Computed values

formula, space group, functional, result
YCoNiGa2, I-4m2, r2SCAN, mean Bader basin volume V_Bader of Y 15.5 Å^3; mean Bader basin volume V_Bader of Co 15.3 Å^3; mean Bader basin volume V_Bader of Ni 15.5 Å^3; mean Bader basin volume V_Bader of Ga 17.4 Å^3
InSc3B4, Pmmm, r2SCAN, mean Bader basin volume V_Bader of Sc 10.3 Å^3; mean Bader basin volume V_Bader of In 26.0 Å^3; mean Bader basin volume V_Bader of B 11.6 Å^3
Ga12Pt6Sr, R-3m, r2SCAN, mean Bader basin volume V_Bader of Sr 19.9 Å^3; mean Bader basin volume V_Bader of Pt 22.2 Å^3; mean Bader basin volume V_Bader of Ga 14.6 Å^3
Ag6Te2Se, C2/c, r2SCAN+rVV10, mean Bader basin volume V_Bader of Ag 19.1 Å^3; mean Bader basin volume V_Bader of Te 31.2 Å^3; mean Bader basin volume V_Bader of Se 25.2 Å^3
Ni4Tl4LiO12, P1, r2SCAN+U, mean Bader basin volume V_Bader of Li 2.3 Å^3; mean Bader basin volume V_Bader of Tl 14.8 Å^3; mean Bader basin volume V_Bader of Ni 8.0 Å^3; mean Bader basin volume V_Bader of O 11.1 Å^3
NiRaIO6, P312, r2SCAN, mean Bader basin volume V_Bader of Ra 30.0 Å^3; mean Bader basin volume V_Bader of Ni 7.7 Å^3; mean Bader basin volume V_Bader of I 8.7 Å^3; mean Bader basin volume V_Bader of O 14.8 Å^3
Cr4InS8, F-43m, r2SCAN, mean Bader basin volume V_Bader of In 18.5 Å^3; mean Bader basin volume V_Bader of Cr 9.7 Å^3; mean Bader basin volume V_Bader of S 24.8 Å^3
BiAgF5, C2/c, r2SCAN, mean Bader basin volume V_Bader of Ag 16.4 Å^3; mean Bader basin volume V_Bader of Bi 17.4 Å^3; mean Bader basin volume V_Bader of F 17.1 Å^3
Ir3Si7, Im-3m, r2SCAN, mean Bader basin volume V_Bader of Ir 21.8 Å^3; mean Bader basin volume V_Bader of Si 11.7 Å^3
Ba2GeO2Te2, P2_1/m, r2SCAN+rVV10, mean Bader basin volume V_Bader of Ba 26.2 Å^3; mean Bader basin volume V_Bader of Ge 13.1 Å^3; mean Bader basin volume V_Bader of O 16.5 Å^3; mean Bader basin volume V_Bader of Te 41.6 Å^3
Al4IrY2Ge2, I4/mmm, r2SCAN, mean Bader basin volume V_Bader of Y 16.6 Å^3; mean Bader basin volume V_Bader of Ir 41.5 Å^3; mean Bader basin volume V_Bader of Al 8.3 Å^3; mean Bader basin volume V_Bader of Ge 32.4 Å^3
AlIrNiMg, F-43m, r2SCAN, mean Bader basin volume V_Bader of Mg 4.7 Å^3; mean Bader basin volume V_Bader of Ni 15.3 Å^3; mean Bader basin volume V_Bader of Ir 27.6 Å^3; mean Bader basin volume V_Bader of Al 5.7 Å^3
ZnCaGe, P6_3/mmc, r2SCAN, mean Bader basin volume V_Bader of Ca 14.7 Å^3; mean Bader basin volume V_Bader of Zn 20.5 Å^3; mean Bader basin volume V_Bader of Ge 30.5 Å^3
Sn4CoMn, I422, r2SCAN, mean Bader basin volume V_Bader of Mn 13.3 Å^3; mean Bader basin volume V_Bader of Co 14.5 Å^3; mean Bader basin volume V_Bader of Sn 22.2 Å^3
Bi3Ag3GeS8, R-3m, r2SCAN, mean Bader basin volume V_Bader of Ag 18.9 Å^3; mean Bader basin volume V_Bader of Bi 22.5 Å^3; mean Bader basin volume V_Bader of Ge 11.5 Å^3; mean Bader basin volume V_Bader of S 25.4 Å^3
BiIn2Sr, P4/mmm, r2SCAN+rVV10, mean Bader basin volume V_Bader of Sr 19.5 Å^3; mean Bader basin volume V_Bader of In 30.1 Å^3; mean Bader basin volume V_Bader of Bi 38.0 Å^3
RuAc2O6H, P2_1/c, r2SCAN, mean Bader basin volume V_Bader of Ac 22.0 Å^3; mean Bader basin volume V_Bader of Ru 9.8 Å^3; mean Bader basin volume V_Bader of O 14.5 Å^3; mean Bader basin volume V_Bader of H 1.1 Å^3
GaFeSrP, P4/nmm, r2SCAN, mean Bader basin volume V_Bader of Sr 20.0 Å^3; mean Bader basin volume V_Bader of Fe 11.8 Å^3; mean Bader basin volume V_Bader of Ga 27.9 Å^3; mean Bader basin volume V_Bader of P 24.5 Å^3
Sn3Ga13, Amm2, r2SCAN, mean Bader basin volume V_Bader of Ga 19.1 Å^3; mean Bader basin volume V_Bader of Sn 25.5 Å^3
Cs3Bi2I6Cl3, P-3m1, r2SCAN+rVV10, mean Bader basin volume V_Bader of Cs 42.1 Å^3; mean Bader basin volume V_Bader of Bi 22.9 Å^3; mean Bader basin volume V_Bader of I 50.1 Å^3; mean Bader basin volume V_Bader of Cl 36.3 Å^3
digallium tetrachloride (GaCl2), Pnna, r2SCAN+rVV10, mean Bader basin volume V_Bader of Ga 16.9 Å^3; mean Bader basin volume V_Bader of Cl 30.8 Å^3
NiRhP, P-62m, r2SCAN, mean Bader basin volume V_Bader of Ni 9.5 Å^3; mean Bader basin volume V_Bader of Rh 13.8 Å^3; mean Bader basin volume V_Bader of P 12.1 Å^3
BiTaP4O14, P2_1/c, r2SCAN, mean Bader basin volume V_Bader of Bi 18.0 Å^3; mean Bader basin volume V_Bader of Ta 8.8 Å^3; mean Bader basin volume V_Bader of P 2.8 Å^3; mean Bader basin volume V_Bader of O 17.9 Å^3
C20H16Cl2N2O4Zn2, P-1, r2SCAN+rVV10, mean Bader basin volume V_Bader of N 13.1 Å^3; mean Bader basin volume V_Bader of H 6.3 Å^3; mean Bader basin volume V_Bader of Zn 11.0 Å^3; mean Bader basin volume V_Bader of C 9.5 Å^3; mean Bader basin volume V_Bader of O 15.9 Å^3; mean Bader basin volume V_Bader of Cl 35.5 Å^3